Simulation summary

Substitutional nitrogen on the carbon site (NC) in silicon carbide (space group P3m1, #156) (position 1a, x/a = 0, y/b = 0, z/c = 0.55) was studied in DD-RSH-CAM, where its ε(+1/0) − Ev equals 2.81 eV and its Ec − ε(+1/0) equals 0.05 eV. Measurements on SiC (4H, P63mc) find a defect level below the conduction band of 0.033 eV (for N, donor, shallow h site). Measurements on SiC (phase not stated) find a defect level below the conduction band of 0.07 eV (for N, donor, approximate value).
Within DFT (r2SCAN), TiCo₄In (space group F-43m, #216) is found to have an ε1 at 633 nm of -4.9 and an ε″(633 nm) of 26.
Within DFT (r2SCAN), Ag(BF₄)Cl (space group P4/nmm, #129) is found to have a B–F nearest-neighbor distance of 1.40 angstrom, an Ag–F nearest-neighbor distance of 2.32 angstrom and an Ag–Cl nearest-neighbor distance of 2.36 angstrom.
Within DFT (r2SCAN), La₂Bi₂OS₄F (space group P-4m2, #115) is found to have an interband ε2 at 3 eV of 5.0 and an interband ε2 at 5 eV of 7.2.
Within r2SCAN+rVV10, Mg₂CdSe₃ (space group Cc, #9) is found to have a shear modulus G of 16.2 GPa, a Young's modulus of elasticity of 43.9 GPa, a lateral contraction ratio ν of 0.36, a ρ of 4.11 g cm⁻³, a bulk modulus B of 51.6 GPa and an A^U of 1.3.
Within r2SCAN+rVV10, Cs4CeNp3Se8 (space group R-3m) is found to have an energy above hull (E_hull) of 0.0 meV per atom, an atomisation energy per atom of 4.60 eV per atom and a ρ of 6.11 g cm⁻³.
NbRuIrCo (space group Pmmm) (at 3 GPa) was studied in DFT (r2SCAN), where its first-shell Ru bond distance (max.) equals 2.694 angstrom and its ΔV/V0 equals -0.998 %.
Within r2SCAN+rVV10, BaAg₂SiSe₄ (space group I-42m, #121) is found to have a Vzz at the Ag nucleus of 10.6 ×10²¹ V/m², an EFG asymmetry parameter η at the Ag site of 0.00, a Vzz at the Ba nucleus of -2.27 ×10²¹ V/m², an EFG asymmetry parameter η at the Ba site of 0.00, an abs(CQ) for Ba of 12.9 MHz and a highest nuclear quadrupole resonance frequency of barium of 6.47 MHz.
Within DFT (r2SCAN), DyIrGe2 (space group Immm) is found to have a bare plasma frequency ωpl of 3.28 eV, a root mean square (RMS) electron velocity on the Fermi surface of 5.32 ×10⁵ m/s, a product of electrical resistivity ρ and carrier mean free path λ of 25.9 ×10⁻¹⁶ Ω m², a ħω_p,min of 2.30 eV, a Drude plasma energy (maximum over directions) of 4.59 eV and a resistivity scaling figure of merit ρλ for the best axis of 13.4 ×10⁻¹⁶ Ω m².
Within HSE06 with spin–orbit coupling, Sr₆Se₅ (space group C2/m, #12) is found to have an electrical conductivity per relaxation time σ/τ of the undoped material in its most conductive direction at 600 K of 0.023 ×10¹⁸ per Ω m s, an electrical conductivity per relaxation time σ/τ of the undoped material in its most conductive direction at 900 K of 0.34 ×10¹⁸ per Ω m s, a σ/τ (no doping, second principal direction, T = 600 K) of 0.021 ×10¹⁸ per Ω m s, a σ/τ (no doping, second principal direction, T = 900 K) of 0.33 ×10¹⁸ per Ω m s, an electrical conductivity divided by relaxation time (undoped, third-best conducting axis, 600 K) of 0.018 ×10¹⁸ per Ω m s and an electrical conductivity divided by relaxation time (undoped, third-best conducting axis, 900 K) of 0.27 ×10¹⁸ per Ω m s.
Substitutional bismuth on the lead site (BiPb) in Pb₂SmAl₃O₈ (space group Pn-3m, #224) was studied in r2SCAN with HSE06 band edges (remark: further charges may be stable; The perfect crystal gains by a distortion that a defect or a carrier set off in another calculation, so it is probably unstable at 0 K, and these numbers are for the undistorted form; 4f levels left out), where its ε(+1/0) − Ev equals 3.19 eV, its Ec − ε(+1/0) equals 0.88 eV, its ε(0/-1) − Ev equals 3.34 eV and its Ec − ε(0/-1) equals 0.73 eV.
Hole-type charge carriers in MgInGaSe₄ (space group I-4, #82) was studied in HSE06 with spin–orbit coupling, where its 600 K Seebeck coefficient when doped to 1e+18 carriers per cubic centimeter equals 694 μV K⁻¹, its 600 K Seebeck coefficient when doped to 1e+19 carriers per cubic centimeter equals 496 μV K⁻¹, its 600 K Seebeck coefficient when doped to 1e+20 carriers per cubic centimeter equals 301 μV K⁻¹ and its 600 K Seebeck coefficient when doped to 1e+21 carriers per cubic centimeter equals 132 μV K⁻¹.
Within r2SCAN+rVV10 and r2SCAN, ZnInAlSe₄ (space group I-4, #82) (remark: signs depend on the cell's orientation) is found to have a d14 coefficient of -5.1 pC/N, a d15 coefficient of 2.1 pC/N, a d31 coefficient of 1.6 pC/N and a d36 coefficient of -7.7 pC/N.
Within DFT (r2SCAN), Ca3ZnAl4O10 (space group Pca21) is found to have a formation energy from the elements of -3.13 eV per atom.
An oxygen-on-selenium antisite (OSe) in Ba₂OSe (space group Pmn2₁, #31) was studied in r2SCAN+rVV10 with HSE06 band edges, where its ZPL energy for electron capture by the +1 charge state equals 2.52 eV, its relaxation energy E_rel (electron capture, initial charge +1) equals 0.79 eV, its average phonon energy for electron capture in charge state +1 equals 18 meV, its lower limit on the Huang–Rhys factor for electron capture by a center of charge +1 equals 43.3, its classical energy barrier to non-radiative electron capture by the defect in charge state +1 equals 0.95 eV and its luminescence band maximum for radiative capture of an electron by the defect with charge +1 equals 1.73 eV.
Within r2SCAN+rVV10, C₁₆H₁₇ClO₆ (space group C2, #5) is found to have a V/N of 9.3 Å³ per atom.
Hole-type charge carriers in BiCuMo₂O₈ (space group P1, #1) was studied in HSE06 with spin–orbit coupling, where its 300 K Seebeck coefficient when doped to 1e+18 carriers per cubic centimeter equals 707 μV K⁻¹, its 300 K Seebeck coefficient when doped to 1e+19 carriers per cubic centimeter equals 509 μV K⁻¹, its 300 K Seebeck coefficient when doped to 1e+20 carriers per cubic centimeter equals 311 μV K⁻¹ and its 300 K Seebeck coefficient when doped to 1e+21 carriers per cubic centimeter equals 116 μV K⁻¹.
a-Ga₀.₈Y₀.₂O₁.₅ on top of 4H-SiC was studied in DFT (r2SCAN) (remark: a learned potential made the glass), where its density of the insulating layer equals 5.031 g cm⁻³ and its electronic contribution to the insulator's dielectric constant equals 3.454.
Within DFT (r2SCAN), LiBa₂Al(CN₂)₄ (space group P2₁2₁2₁, #19) is found to have a formation energy from the elements of -0.82 eV per atom.
NiAu₂GaO₆ (space group C2/c, #15) was studied in r2SCAN+U shifted to the HSE06 gap, where its calculated absorption onset relative to the band gap equals 0.04 eV, its direct absorption onset at α = 10 μm⁻¹ equals 2.67 eV, its optical absorption coefficient for vertical transitions at a wavelength of 589 nm equals 0.00 per μm and its theoretical maximum power conversion efficiency of a 0.5 μm thick solar cell from direct absorption equals 17.1 %.
Within r2SCAN with HSE06 band edges, a Mn₃Co gate electrode on a-Al₂O₃ (remark: a learned potential made the glass; doubtful) is found to have an EF − Ev at the interface of 4.033 eV.
Within r2SCAN+U+rVV10, MgCo5MnO12 (space group P1) is found to have an energy above hull (E_hull) of 133 meV per atom and a ρ of 5.01 g cm⁻³.
Ba₂MgAu (space group P4/mmm, #123) was studied in DFT (r2SCAN), where its volume-normalised absorption cross-section of a small spherical particle in water over 400–700 nm equals 34 μm²/μm³ and its volume-normalised absorption cross-section of a small spherical particle in water over 700–1350 nm equals 12 μm²/μm³.
Within DFT (r2SCAN), W5TaAl2 (space group P-4m2) is found to have a V/N of 15.6 Å³ per atom.
NiTaO₄ (space group I4₁md, #109) (temp. 600 K) was studied in r2SCAN+U, where its phonon thermal conductivity in the a direction inside one 100 nm grain equals 2.8 W/(m·K), its b-axis lattice thermal conductivity of a single 100 nm grain equals 2.8 W/(m·K) and its intragrain lattice thermal conductivity along c for a grain size of 100 nm equals 3.6 W/(m·K).
KNdCdCl6 (space group P-31c) was studied in r2SCAN+rVV10, where its V/N equals 30.5 Å³ per atom.
Within hybrid DFT (HSE06), Zn6SeSTe4 (space group I222) (-1.6% biaxial strain in the (010) plane) is found to have a lowest zone-center optical phonon frequency (negative if imaginary) of 49.51 1/cm.
Y3Ni2B2N3 (space group I4/mmm) was studied in DFT (r2SCAN), where its bare plasma frequency ωpl equals 3.53 eV, its root mean square (RMS) electron velocity on the Fermi surface equals 4.67 ×10⁵ m/s, its product of electrical resistivity ρ and carrier mean free path λ equals 19.2 ×10⁻¹⁶ Ω m², its ħω_p,min equals 2.42 eV, its Drude plasma energy (maximum over directions) equals 3.96 eV and its resistivity scaling figure of merit ρλ for the best axis equals 15.1 ×10⁻¹⁶ Ω m².
Within DFT (r2SCAN), Sr₂MnPt₄Sb₃ (space group P-4m2, #115) is found to have a N_4d(EF) of Sr in states/(eV·Sr atom) of 0.38, a N_3d(EF) of Mn in states/(eV·Mn atom) of 0.21, a N_5d(EF) of Pt in states/(eV·Pt atom) of 0.31, a N_5s(EF) of Sb in states/(eV·Sb atom) of 0.044 and a N_5p(EF) of Sb in states/(eV·Sb atom) of 0.41.
Interstitial Li in Li5TaO5 (space group C2/m) was studied in r2SCAN with HSE06 band edges (remark: further charges may be stable), where its number of unpaired electrons (q = +1) equals 0.00 and its number of unpaired electrons (q = 0) equals 1.
K4OBr2 (space group I4/mmm) (+3% uniaxial strain along [110]) was studied in vdW-DF-cx, where its calculated lowest direct bandgap equals 1.137 eV.
antipolar orthorhombic zirconium dioxide was studied in DFT (r2SCAN), where its cv at 298 K equals 0.458 J/g·K.